Formula, Space group, Method, Result
HfTe, I41md, SCAN, conventional cell volume (8 atoms) 183.1 Å³
HfGe4SiN8, "R3m, rhombohedral", PET-OMAD-S (machine-learned potential), conventional cell volume (hexagonal axes) 432.0 Å³; number of formula units Z 3
Ba2IrAu, "R3m, rhombohedral", PET-OMat-S (machine-learned potential), "conventional cell volume (hexagonal axes, 12 atoms) 482.4 Å³"
La2HgMnO6, "P21/c, monoclinic", PBE, conventional cell volume 273.8 Å³; number of formula units Z 2
ZrCu4Cd, F-43m, LDA, conventional cell volume (24 atoms) 325.6 Å³
CsO, "Cmce, orthorhombic", PBEsol, conventional cell volume 403.1 Å³; number of atoms in the cell 16
Cu2HgSiSSe3, "Cm, monoclinic", HSE06, conventional cell volume (16 atoms) 350.4 Å³
Sr3Cu2Tc3O10, "P-1, triclinic", r2SCAN+U, conventional cell volume (36 atoms) 446.0 Å³; volume per atom 12.39 Å³
GeSi3, "P2/m, monoclinic", PET-OMAD-S (machine-learned potential), conventional cell volume 164.8 Å³; number of formula units Z 2
Na2CaAu3As3, "R-3c, rhombohedral", r2SCAN, "conventional cell volume (hexagonal axes, 54 atoms) 1223 Å³"
CdZn3O4, Amm2, PBEsol, conventional cell volume 205.9 Å³; number of atoms in the cell 16
N2H9InP2O8, "Fdd2, orthorhombic", r2SCAN, conventional cell volume 1573 Å³; number of atoms in the cell 176; volume per atom 8.940 Å³
Mg9Sb2Te6, P-42m, r2SCAN+rVV10, conventional cell volume 543.1 Å³; number of formula units Z 1
Ni3AgCu2In2, "R3m, rhombohedral", r2SCAN, conventional cell volume (hexagonal axes) 333.0 Å³; number of atoms in the cell 24
SrCaMg2Si2, "Pmc21, orthorhombic", r2SCAN, conventional cell volume 288.4 Å³; number of formula units Z 2
KAgCl2, "P-3m1, trigonal", PET-MAD-S 1.6 (machine-learned potential), conventional cell volume (4 atoms) 103.0 Å³